Simulation summary

[PBEsol+U] SrNiF6 in No. 148, keeping the CaNiF6 lattice (remark: without LO-TO splitting): highest-frequency Γ mode without LO–TO splitting = 644 1/cm
[PET-OMat-S (machine-learned potential)] CuGa2Te4 in P-42m: bulk modulus = 31 GPa